First-principles data

tetragonal TlIn2SbS4 (I-42m); HSE06@PBE; calculated Eg: 1.4 eV